## Al₂TaNbO₈ (Cm, #8)
PBEsol results
volume of the unit cell: 285.3 Å³
number of formula units Z: 2
volume per atom: 11.89 Å³

## Sn₂GePb (C2/m, #12)
PET-OMat-S (machine-learned potential) results
volume of the unit cell: 557.5 Å³
number of atoms in the cell: 16
volume per atom: 34.85 Å³

## KSmSe₂ (R3̄m, #166)
r2SCAN+rVV10 results
volume of the unit cell (hexagonal axes, 12 atoms): 357.0 Å³

## V4MoAl (P4/mmm)
PBEsol results
volume of the unit cell: 81.81 Å³
number of atoms in the cell: 6

## ordered Ba₀.₂₅Sr₀.₂₅Ca₀.₅ZnSn (C2/m, #12)
r2SCAN results
volume of the unit cell: 655.6 Å³
number of atoms in the cell: 24

## GaNbTe₄ (P2/m, #10)
PBE+D3(BJ) results
volume of the unit cell: 161.7 Å³
number of atoms in the cell: 6

## LiVSe₂ (P6₃/mmc, #194)
r2SCAN results
volume of the unit cell: 143.0 Å³
number of atoms in the cell: 8

## RbBi₂ (I4₁/amd, #141)
PBE results
volume of the unit cell (12 atoms): 465.4 Å³

## Al₂SiSe (I4̄2d, #122)
rev-vdW-DF2 results
volume of the unit cell (16 atoms): 378.7 Å³

## K2PdH6 (Fm-3m)
r2SCAN results
volume of the unit cell: 538.1 Å³
number of atoms in the cell: 36

## mercury titanate (R3̄, #148)
r2SCAN+U results
volume of the unit cell (hexagonal axes): 372.3 Å³
number of atoms in the cell: 30
volume per atom: 12.41 Å³

## Zr3Co4Ga2 (C2/m)
r2SCAN results
volume of the unit cell: 280.3 Å³
number of formula units Z: 2